First-principles data

Formula	Symmetry	Case	Theory	Remark	Result
tetragonal ZrTaVO6 (zirconium tantalum vanadium oxide)	P4_2nm	at 300 K	r2SCAN+U	-	3rd-order/2nd-order force ratio in percent for thermal displacements with classical statistics 15; Γ_4ph as a percentage of Γ_total for heat-carrying phonons 6; off-diagonal contribution to lattice thermal conductivity in percent 8
NaPbMnCl6	C2	-	r2SCAN+U+rVV10	Some of its fitted couplings may be false, so none of these values can be relied on	Curie temp. 40 K; magnetic ordering temperature in the mean-field approximation 51 K; Θ_CW 51 K; total magnon bandwidth W_mag 10 meV; spin-wave stiffness coefficient 54 meV Å²; micromagnetic exchange constant 0.37 pJ/m